Simulation summary

NbCrFe in Imma was studied in r2SCAN, where its mean sphere-integrated spin moment per Cr atom equals 1.21 μ_B and its mean sphere-integrated spin moment per Fe atom equals 2.33 μ_B.